DFT results

According to G0W0@r²SCAN, HgCd2Te3 (Cc) has a theoretical G0W0 band gap of 1.05 eV. According to G0W0@r²SCAN, KNa$_2$BiO$_4$ (P2/c, No. 13) (against: water) has a theoretical G0W0 band gap of 3.51 eV. According to G0W0@r²SCAN, K3La(PO4)2 (P21/m) has a theoretical G0W0 band gap of 8.53 eV. According to G0W0@r²SCAN, Ba$_2$(PO$_4$)I (P2$_1$/c, No. 14) has a theoretical G0W0 band gap of 6.85 eV. According to G0W0@r²SCAN, Ga$_4$GeC$_4$ (P6$_3$mc, No. 186) has a theoretical G0W0 band gap of 1.58 eV. According to G0W0@r²SCAN, RaBe(AsO$_4$)F (Cc, No. 9) has a theoretical G0W0 band gap of 7.79 eV. According to G0W0@r²SCAN, Zn$_3$AuGaS$_5$ (P1, No. 1) has a theoretical G0W0 band gap of 2.64 eV.